Calculated properties

We ran Boltzmann equation in the hybrid HSE06 on TlIr3Sb2Te6 (#12) (temperature: 300) (remark: k-mesh untested) and found that its average κ_L at room temperature (HSE06, BTE) is 2.28 W m-1 K-1, its lowest principal lattice thermal conductivity (LTC) at room temperature from an HSE06 phonon BTE calculation is 0.60 W m-1 K-1 and its κ_L anisotropy (max/min) at room temperature from the HSE06 phonon BTE is 8.16.
We ran Boltzmann equation in the hybrid HSE06 on MgBe2Te3 (Cmc21) (temperature: 300) and found that its average κ_L at room temperature (HSE06, BTE) is 17.48 W m-1 K-1, its smallest principal value of the lattice thermal conductivity tensor at room temperature (HSE06) is 15.93 W m-1 K-1, its ratio of the largest to the smallest principal lattice thermal conductivity at room temperature calculated with the HSE06 hybrid functional is 1.19, its mean relative phonon linewidth at room temperature (HSE06) is 0.4 % and its wave-like tunneling fraction of κ_L at room temperature from the Boltzmann transport equation with HSE06 is 0.44 %.